First-principles data

[r2SCAN] Co13Zn3 (space group No. 38): Fermi-level density of states = 0.71 per eV per atom